{"formula": "triclinic intermetallic SrAuAg", "sg": "P1̄", "xc": "DFT (r2SCAN)", "unit cell volume [Å³]": 149.8, "number of atoms in the cell": 6}
{"formula": "trigonal PbBPO₅", "sg": "P3₁21", "xc": "MS-B86bl", "cell volume V [Å³]": 295.4, "number of atoms in the cell": 24}
{"formula": "Bi2Ir2O7", "sg": "Fd-3m", "xc": "DFT (LDA)", "unit cell volume (Z = 8) [Å³]": 1060}
{"formula": "tetragonal barium manganese antimonide BaMnSb₂", "sg": "I4/mmm", "xc": "SevenNet-l3i5 (machine-learned potential)", "cell volume V [Å³]": 496.5, "number of formula units Z": 4, "volume per atom [Å³]": 31.03}
{"formula": "tetragonal Zn₂SSe", "sg": "P4̄m2", "xc": "PBE+D3", "remark": "doubtful", "volume of the conventional unit cell [Å³]": 83.14, "number of formula units Z": 1, "volume per atom [Å³]": 20.79}
{"formula": "tetragonal intermetallic Li₂Ga₅", "sg": "P4/mbm", "xc": "AM05", "volume of the conventional unit cell [Å³]": 230.0, "number of formula units Z": 2}
{"formula": "orthorhombic ytterbium nickel arsenide YbNi₂As₂", "sg": "Fmmm", "xc": "DFT (PBEsol)", "remark": "doubtful: it relaxed to a cell whose proportions differ from the given one's by over 8%", "unit-cell volume [Å³]": 310.4, "number of formula units Z": 4}
{"formula": "tetragonal magnesium telluride MgTe", "sg": "P4₂/mnm", "xc": "hybrid DFT (HSE06)", "unit cell volume (Z = 4) [Å³]": 282.1}